{"compound": "Cd-doped Ti at 900 K", "method": "r²SCAN", "free energy of segregation to grain boundaries [eV]": -0.296, "segregation energy at the deepest site [eV]": -0.273, "volume added per dissolved atom [Å³]": 2.415}
{"compound": "crystalline V3TaC4/ZrO2 stack, interfacial oxygen 2 nm⁻²", "method": "r²SCAN with HSE06 band edges", "remark": "a learned potential made the glass; doubtful", "hole barrier [eV]": 3.099}
{"compound": "Y4SnTe3", "space_group": "I4/mmm", "system": "(100) surface, ending in Y4SnTe3 over Y4SnTe3", "method": "r²SCAN+rVV10", "outer atoms move out from slab middle (Te) [Å]": 0.20, "outer atoms move out from slab middle (Sn) [Å]": 0.20}
{"compound": "K2B4O5(OH)4", "space_group": "Pbcn, No. 60", "method": "r²SCAN", "field gradient Vzz (K) [×10²¹ V/m²]": 1.62, "field gradient's asymmetry (K)": 0.59, "quadrupole coupling size (K) [MHz]": 2.36, "highest NQR line (K) [MHz]": 1.25}
{"compound": "KSrLaCl6", "space_group": "P-31c", "method": "r²SCAN+rVV10", "field gradient Vzz (K) [×10²¹ V/m²]": 0.67, "field gradient's asymmetry (K)": 0.00, "quadrupole coupling size (K) [MHz]": 0.982, "highest NQR line (K) [MHz]": 0.491, "field gradient Vzz (Sr) [×10²¹ V/m²]": 2.40, "field gradient's asymmetry (Sr)": 0.00}
{"compound": "vanadium carbide (V3C)", "space_group": "Pnma, No. 62", "system": "(100) surface plane, 8.2 Å film", "method": "GGA-PBEsol", "density of states within about 0.2 eV of the Fermi level [states/eV per atom]": 0.936}
{"compound": "hafnium beryllium germanide (Hf3Be2Ge2)", "space_group": "Immm, No. 71", "system": "spin-orbit: if heavy", "method": "the Boltzmann equation for a metal (r²SCAN, scaled by Ziman's formula, with PBEsol's spin-orbit correction)", "phonon-limited resistivity at 77 K by Ziman's formula in r2SCAN, with any correction for spin-orbit coupling [μΩ cm]": 2.63}
{"compound": "NbNi on amorphous SiO2", "method": "r²SCAN with HSE06 band edges", "remark": "a learned potential made the glass; doubtful", "hole barrier [eV]": 5.129}
{"compound": "Ni6O7", "space_group": "P-1", "method": "r²SCAN+U", "electron density of states mass [m_e]": 3.5, "effective density of conduction states at 300 K [per cm³]": 1.6e+20, "distance to the next conduction band of its spin [eV]": 0.00, "hole mass [m_e]": 5.0, "hole density of states mass [m_e]": 3.9, "effective density of valence states at 300 K [per cm³]": 1.9e+20}
{"compound": "barium magnesium platinum oxide (Ba3MgPt2O9)", "space_group": "P-3m1, No. 164", "method": "r²SCAN", "rms displacement along one axis at 0 K (Ba) [Å]": 0.035, "rms displacement along one axis at 0 K (Mg) [Å]": 0.052, "rms displacement along one axis at 0 K (Pt) [Å]": 0.025, "rms displacement along one axis at 0 K (O) [Å]": 0.063}
{"compound": "cubic GaAs (111)B deposited on hexagonal CdS (10-10)", "method": "r²SCAN+rVV10", "work of separation [J/m²]": 1.05, "shortest distance across [Å]": 2.34, "interface dipole [eV]": -0.574}
{"compound": "FeIrBr6", "space_group": "P-31c", "system": "at 600 K", "method": "r²SCAN+U+rVV10", "median speed (heat carriers along the best direction) [km/s]": 1.3, "median lifetime (heat carriers along the best direction) [ps]": 6.4}
{"compound": "Y2PoSe2", "space_group": "Immm, No. 71", "method": "r²SCAN shifted to the HSE06 gap + SOC", "refractive index at 589 nm (along a)": 4.21, "refractive index at 589 nm (along b)": 2.93, "refractive index at 589 nm (along c)": 3.64}
{"compound": "lanthanum ruthenium silicide (La4RuSi)", "space_group": "C2/c, No. 15", "method": "r²SCAN", "elastic constant (C11) [GPa]": 69.8, "elastic constant (C12) [GPa]": 24.6, "elastic constant (C13) [GPa]": 28.5, "elastic constant (C22) [GPa]": 53.0, "elastic constant (C23) [GPa]": 17.4, "elastic constant (C33) [GPa]": 70.2}
{"compound": "zirconium gold chloride (ZrAuCl6)", "space_group": "P-1, No. 2", "system": "-1% biaxial strain in the (010) plane", "method": "r²SCAN+D3(BJ)", "lattice constant a [Å]": 5.935, "lattice constant b [Å]": 6.473, "lattice constant c [Å]": 6.550, "density [g/cm³]": 4.185, "mean distance to the nearest neighbour [Å]": 2.417, "shortest distance from Au to its first shell of neighbours [Å]": 2.425}
{"compound": "Ba3B2S6", "space_group": "C2/c", "system": "at 300 K", "method": "r²SCAN+rVV10", "cubic forces at classical thermal displacements percent of harmonic": 17, "four phonon percent of heat carrying phonons scattering": 7, "tunnelling percent of conductivity": 9}
{"compound": "ThSiH2", "space_group": "P3m1, No. 156", "method": "r²SCAN", "bulk modulus [GPa]": 85}
{"compound": "WTeBr9", "space_group": "P2_1/m, No. 11", "method": "r²SCAN+U+rVV10", "electron density of states mass [m_e]": 3.9, "effective density of conduction states at 300 K [per cm³]": 2e+20, "distance to the next conduction band of its spin [eV]": 0.00, "hole mass [m_e]": 2.3, "hole density of states mass [m_e]": 2.2, "effective density of valence states at 300 K [per cm³]": 8.4e+19}
{"compound": "GeMoO2", "space_group": "P-1, No. 2", "system": "no spin", "method": "r²SCAN", "density [g/cm³]": 6.75, "cohesive energy [eV/atom]": 5.17, "states at Fermi level [per eV per atom]": 0.359}
{"compound": "magnesium manganese oxide (Mg3Mn2O8)", "space_group": "Cmce, No. 64", "method": "r²SCAN+U shifted to the HSE06 gap", "refractive index at long wavelengths": 2.09, "electronic permittivity": 4.38, "refractive index at 589 nm": 2.20, "birefringence at long wavelengths": 0.064, "birefringence at 589 nm": 0.079, "onset of direct absorption at 1 per μm [eV]": 2.92}
{"compound": "yttrium tin germanide (YSnGe2)", "space_group": "P4/mmm, No. 123", "method": "r²SCAN", "states at the Fermi level [per eV per atom]": 0.48}
{"compound": "mercury cadmium telluride (HgCd2Te3)", "space_group": "Cmc2_1, No. 36", "system": "electron carriers", "method": "r²SCAN + SOC", "remark": "The undoped crystal's own electrons and holes change the coefficient by 10 μV/K or more up to 10¹⁸ per cm³ at 900 K, and the second set's often at heavier doping and lower temperature too. Those values hang on the gap, and on giving electrons and holes the same relaxation time. r2SCAN usually makes a gap too narrow. HSE06 gives these bands a gap of 0.76 eV", "Seebeck coefficient at 600 K (doping 1e+18 per cm³) [μV/K]": -229, "Seebeck coefficient at 600 K (doping 1e+19 per cm³) [μV/K]": -91}
{"compound": "Y2V2Ge2C", "space_group": "I4/mmm, No. 139", "method": "r²SCAN", "field gradient Vzz (Ge) [×10²¹ V/m²]": -0.91, "field gradient's asymmetry (Ge)": 0.06, "quadrupole coupling size (Ge) [MHz]": 4.31, "highest NQR line (Ge) [MHz]": 0.718, "field gradient Vzz (C) [×10²¹ V/m²]": 1.35, "field gradient's asymmetry (C)": 0.32}
{"compound": "cesium rubidium cadmium fluoride (Cs2RbCdF5)", "space_group": "Immm, No. 71", "method": "r²SCAN", "energy above hull [meV/atom]": 45, "cohesive energy [eV/atom]": 3.60, "density [g/cm³]": 4.68}
{"compound": "SmPdGa", "space_group": "Pnma", "method": "r²SCAN", "states at the Fermi level [per eV per atom]": 0.56}
{"compound": "a-AlZrSiON (21.5 at.% Al, 11.4 at.% Zr, 6.3 at.% Si, 47.5 at.% O and 13.4 at.% N)", "method": "r²SCAN with HSE06's shift", "remark": "a learned potential made the glass", "calculated Tauc gap [eV]": 4.346, "refractive index at 633 nm": 1.953}
{"compound": "Zr6RhS2", "space_group": "Pnnm", "method": "r²SCAN", "resistivity times mean free path along worst axis [×10⁻¹⁶ Ω m²]": 67.1}
{"compound": "samarium copper germanide (SmCu2Ge2)", "space_group": "I4/mmm, No. 139", "method": "r²SCAN", "plasma frequency [eV]": 5.08, "rms Fermi velocity [×10⁵ m/s]": 8.47, "resistivity times mean free path [×10⁻¹⁶ Ω m²]": 16.6, "lowest plasma frequency [eV]": 5.06, "highest plasma frequency [eV]": 5.10, "resistivity times mean free path along best axis [×10⁻¹⁶ Ω m²]": 15.0}
{"compound": "Y2CuSn", "space_group": "P4/mmm", "method": "PET-OMAD-S (machine-learned potential)", "volume [Å³/atom]": 23.1}
{"compound": "AgAsS", "space_group": "Pnma, No. 62", "system": "(100) surface plane, Ag termination above S", "method": "r²SCAN", "outer atoms move out from slab middle (Ag) [Å]": -0.47}
{"compound": "CaMnTi8(PO4)12", "space_group": "R-3, No. 148", "method": "r²SCAN+U", "electron density of states mass [m_e]": 18, "effective density of conduction states at 300 K [per cm³]": 1.9e+21, "distance to the next conduction band of its spin [eV]": 0.00, "distance to the conduction bottom of the other spin [eV]": 0.02, "hole density of states mass [m_e]": 10, "effective density of valence states at 300 K [per cm³]": 8.5e+20}
{"compound": "Co3Fe4(PO4)6", "space_group": "P-1, No. 2", "method": "r²SCAN+U", "gap slope with pressure [meV/GPa]": -15.5, "calculated gap slope with log volume [eV]": 1.88, "calculated least direct gap slope with log volume [eV]": 1.96, "log moment slope with log volume": 0.06, "hydrostatic bulk modulus [GPa]": 121}